Computed values

At the r2SCAN level, Sr3Au2In3 [#63] shows an absorption cross section per unit volume of a small sphere in water from 400 to 700 nm of 25 μm²/μm³ and an absorption cross section per unit volume of a small sphere in water from 700 to 1350 nm of 7.3 μm²/μm³.